Computed values

r²SCAN run on In2GaBN4 (#38) finished: unit cell volume (16 atoms) = 189.2 Å³
GGA-PBEsol run on Y2Cu4Al3Ga (Amm2) finished: unit cell volume = 338.2 Å³, number of atoms in the cell = 20, volume per atom = 16.91 Å³
GGA-PBEsol run on KLaZr2O6 (#38) finished: unit cell volume = 280.7 Å³, number of formula units Z = 2
SevenNet-l3i5 (machine-learned potential) run on Ge7Sn3 (#44) finished: unit cell volume = 538.9 Å³, number of formula units Z = 2
HSE06 run on KTaB2O6 (Pmn21) finished: unit cell volume = 274.2 Å³, number of formula units Z = 2
SevenNet-0 (machine-learned potential) run on SiGe (#44) finished: unit cell volume = 262.1 Å³, number of formula units Z = 6
r2SCAN+D3(BJ) run on Zr2I4BrCl (Pm) finished: unit cell volume = 291.1 Å³, number of formula units Z = 1, volume per atom = 36.38 Å³
r²SCAN run on nickeline (nickel arsenide) (#194) finished: unit cell volume (Z = 2) = 56.38 Å³
PET-MAD-S 1.6 (machine-learned potential) run on cadmium selenide (#194) finished: unit cell volume (Z = 2) = 92.72 Å³
LDA run on CdZnPb2Sb4 (#82) finished: unit cell volume = 521.9 Å³, number of atoms in the cell = 16
SevenNet-l3i5 (machine-learned potential) run on SnGe4S5 (C2/m) finished: unit cell volume (20 atoms) = 426.7 Å³
MACE-MPA-0 (machine-learned potential) run on strontium zirconium selenide (#62) finished: unit cell volume (Z = 4) = 531.3 Å³, volume per atom = 26.57 Å³
GGA-PBE run on indium(III) arsenide (#194) finished: unit cell volume (4 atoms) = 97.29 Å³
r2SCAN+rVV10 run on tin(II) selenide (#156) finished: unit cell volume (2 atoms) = 61.03 Å³
GGA-PBE run on B1 magnesium sulphide finished: unit cell volume (8 atoms) = 142.5 Å³, volume per atom = 17.82 Å³
r²SCAN run on parkerite (Ni3Bi2S2) finished: unit cell volume (28 atoms) = 515.2 Å³, volume per atom = 18.40 Å³